Calculated properties

| formula | space group | method | unit cell volume [Å³] | number of atoms in the cell |
|---|---|---|---|---|
| monoclinic Cs3Rb2TlBr6 | C2/m | r2SCAN+rVV10 | 1023 | 24 |